First-principles data

1. AlGaInLuO$_{6}$ (Cm), -1.2% uniaxial deformation along [010]: PBE reciprocal of the direction-averaged inverse hole effective mass 2.442 m0, ΔE vs. the undeformed cell 1.109 meV atom⁻¹, uniaxial stress (+ tensile, − compressive) -2.242 GPa